First-principles data

* LaNbO4 in #14: SevenNet-0 (machine-learned potential) cell volume (Z = 2) 175.3 Å³, volume per atom 14.61 Å³
* Sc8Ru2Zn in Imm2: DFT (r2SCAN) volume of the conventional unit cell 451.4 Å³, number of formula units Z 2, volume per atom 20.52 Å³
* NaBaZrBiO6 in #119: MACE-MPA-0+D3(BJ) (machine-learned potential) unit cell volume (20 atoms) 295.9 Å³
* SnGe4 in #160: PET-OMat-S (machine-learned potential) cell volume V (hexagonal axes) 792.8 Å³, number of formula units Z 6
* SnSi7C8 in #6: DFT (r2SCAN) unit cell volume 175.6 Å³, number of formula units Z 1, volume per atom 10.98 Å³
* Sc2CoSiN4 in P-6m2: DFT-PBE cell volume V (8 atoms) 93.00 Å³
* RbTiOSe in #25: MACE-MPA-0 (machine-learned potential) unit cell volume (Z = 1) 106.1 Å³, volume per atom 26.52 Å³
* low quartz (SiO2): non-SCC DFTB (tight binding) cell volume V 110.6 Å³, number of atoms in the cell 9, volume per atom 12.29 Å³
* CaBiS2F in #129: PET-MAD-S 1.6+D3(BJ) (machine-learned potential) cell volume V (10 atoms) 211.7 Å³
* BaGaAlTe4 in #125: hybrid DFT (HSE06) cell volume (14 atoms) 497.4 Å³
* CuHg2GaSe2S2 in #1: HISS unit-cell volume (Z = 1) 186.7 Å³, volume per atom 23.33 Å³
* WTi3C4 in #25: MACE-MPA-0 (machine-learned potential) conventional cell volume (Z = 1) 85.25 Å³